Q: What does r2SCAN+rVV10 give for GaNb4Se9 in #156?
A: The unit cell volume (14 atoms) is 413.7 Å³ and the volume per atom is 29.55 Å³.